{"formula": "monoclinic Y3Pd2Ge4", "sg": "C2/m, no. 12", "xc": "r²SCAN", "unscreened Drude plasma energy [eV]": 3.10, "minimum principal-axis bare plasma energy ħω_p,min [eV]": 2.02, "energy of the lowest plasmon mode [eV]": 15.40, "solar absorptance of an opaque sample [%]": 49, "visible light transmission (VLT) through a 10 nm film [%]": 27, "width of the hyperbolic frequency range [eV]": 0.00}
{"formula": "trigonal ordered Ba0.5Ca0.5PdGa", "sg": "P-3m1, no. 164", "xc": "r²SCAN", "unscreened Drude plasma energy [eV]": 4.54, "minimum principal-axis bare plasma energy ħω_p,min [eV]": 1.58, "energy of the lowest plasmon mode [eV]": 6.53, "plasmonic quality factor −ε_1/ε_2 at 633 nm": 1.1, "solar absorptance of an opaque sample [%]": 34, "visible light transmission (VLT) through a 10 nm film [%]": 46}
{"formula": "cubic ScNiCuSn", "sg": "F-43m, no. 216", "xc": "r²SCAN", "unscreened Drude plasma energy [eV]": 3.80, "energy of the lowest plasmon mode [eV]": 14.30, "solar absorptance of an opaque sample [%]": 49, "visible light transmission (VLT) through a 10 nm film [%]": 28, "avg. Im ε_inter for λ from 800 to 2500 nm": 23}
{"formula": "tetragonal V2CoIr", "sg": "P4/mmm, no. 123", "xc": "r²SCAN", "unscreened Drude plasma energy [eV]": 5.55, "minimum principal-axis bare plasma energy ħω_p,min [eV]": 4.26, "energy of the lowest plasmon mode [eV]": 12.27, "plasmonic quality factor −ε_1/ε_2 at 633 nm": 0.00, "solar absorptance of an opaque sample [%]": 35, "visible light transmission (VLT) through a 10 nm film [%]": 10}
{"formula": "monoclinic tungsten mononitride (WN)", "sg": "Cm, no. 8", "xc": "r²SCAN", "unscreened Drude plasma energy [eV]": 2.35, "minimum principal-axis bare plasma energy ħω_p,min [eV]": 1.72, "energy of the lowest plasmon mode [eV]": 17.79, "solar absorptance of an opaque sample [%]": 56, "visible light transmission (VLT) through a 10 nm film [%]": 28, "width of the hyperbolic frequency range [eV]": 0.00}
{"formula": "orthorhombic K3Au2", "sg": "Immm, no. 71", "xc": "r²SCAN", "unscreened Drude plasma energy [eV]": 2.74, "minimum principal-axis bare plasma energy ħω_p,min [eV]": 2.36, "energy of the lowest plasmon mode [eV]": 6.53, "solar absorptance of an opaque sample [%]": 66, "width of the hyperbolic frequency range [eV]": 0.00}
{"formula": "orthorhombic Sc5RhPd2", "sg": "Pbam, no. 55", "xc": "r²SCAN", "unscreened Drude plasma energy [eV]": 2.24, "minimum principal-axis bare plasma energy ħω_p,min [eV]": 1.86, "energy of the lowest plasmon mode [eV]": 11.94, "plasmonic quality factor −ε_1/ε_2 at 633 nm": 0.21, "solar absorptance of an opaque sample [%]": 45, "visible light transmission (VLT) through a 10 nm film [%]": 34}
{"formula": "tetragonal TiV2Co9", "sg": "P4/mmm, no. 123", "xc": "r²SCAN", "unscreened Drude plasma energy [eV]": 3.92, "minimum principal-axis bare plasma energy ħω_p,min [eV]": 3.49, "energy of the lowest plasmon mode [eV]": 12.03, "solar absorptance of an opaque sample [%]": 36, "visible light transmission (VLT) through a 10 nm film [%]": 10, "width of the hyperbolic frequency range [eV]": 0.00}
{"formula": "orthorhombic Pd2AgSe", "sg": "Cmcm, no. 63", "xc": "r²SCAN", "unscreened Drude plasma energy [eV]": 4.72, "minimum principal-axis bare plasma energy ħω_p,min [eV]": 4.29, "plasmonic quality factor −ε_1/ε_2 at 633 nm": 0.22, "solar absorptance of an opaque sample [%]": 37, "visible light transmission (VLT) through a 10 nm film [%]": 30, "width of the hyperbolic frequency range [eV]": 0.00}
{"formula": "hexagonal NiIr", "sg": "P-6m2, no. 187", "xc": "r²SCAN", "unscreened Drude plasma energy [eV]": 6.50, "minimum principal-axis bare plasma energy ħω_p,min [eV]": 4.45, "energy of the lowest plasmon mode [eV]": 14.27, "plasmonic quality factor −ε_1/ε_2 at 633 nm": 0.25, "solar absorptance of an opaque sample [%]": 29, "visible light transmission (VLT) through a 10 nm film [%]": 11}
{"formula": "Mg2HfIn3", "sg": "Cmmm", "xc": "r²SCAN", "unscreened Drude plasma energy [eV]": 4.45, "minimum principal-axis bare plasma energy ħω_p,min [eV]": 4.08, "energy of the lowest plasmon mode [eV]": 12.44, "plasmonic quality factor −ε_1/ε_2 at 633 nm": 0.10, "solar absorptance of an opaque sample [%]": 38, "visible light transmission (VLT) through a 10 nm film [%]": 15}
{"formula": "monoclinic VRh4Pt2", "sg": "C2/m, no. 12", "xc": "r²SCAN", "unscreened Drude plasma energy [eV]": 4.06, "minimum principal-axis bare plasma energy ħω_p,min [eV]": 3.57, "plasmonic quality factor −ε_1/ε_2 at 633 nm": 0.75, "solar absorptance of an opaque sample [%]": 22, "visible light transmission (VLT) through a 10 nm film [%]": 9, "width of the hyperbolic frequency range [eV]": 0.00}
{"formula": "monoclinic Mg4Pd2Ga3", "sg": "C2/m, no. 12", "xc": "r²SCAN", "unscreened Drude plasma energy [eV]": 5.25, "minimum principal-axis bare plasma energy ħω_p,min [eV]": 4.42, "energy of the lowest plasmon mode [eV]": 13.77, "plasmonic quality factor −ε_1/ε_2 at 633 nm": 0.71, "solar absorptance of an opaque sample [%]": 31, "visible light transmission (VLT) through a 10 nm film [%]": 26}
{"formula": "hexagonal Sc5Mg4", "sg": "P63/mcm, no. 193", "xc": "r²SCAN", "unscreened Drude plasma energy [eV]": 2.57, "minimum principal-axis bare plasma energy ħω_p,min [eV]": 2.50, "energy of the lowest plasmon mode [eV]": 11.91, "plasmonic quality factor −ε_1/ε_2 at 633 nm": 0.17, "solar absorptance of an opaque sample [%]": 43, "visible light transmission (VLT) through a 10 nm film [%]": 31}
{"formula": "perovskite-type LaRh3B", "xc": "r²SCAN", "unscreened Drude plasma energy [eV]": 3.91, "energy of the lowest plasmon mode [eV]": 13.12, "solar absorptance of an opaque sample [%]": 49, "visible light transmission (VLT) through a 10 nm film [%]": 17, "avg. Im ε_inter for λ from 800 to 2500 nm": 13}
{"formula": "orthorhombic Mg3Ga9Al2", "sg": "Immm, no. 71", "xc": "r²SCAN", "unscreened Drude plasma energy [eV]": 6.91, "minimum principal-axis bare plasma energy ħω_p,min [eV]": 5.69, "energy of the lowest plasmon mode [eV]": 13.91, "plasmonic quality factor −ε_1/ε_2 at 633 nm": 0.74, "solar absorptance of an opaque sample [%]": 20, "visible light transmission (VLT) through a 10 nm film [%]": 9}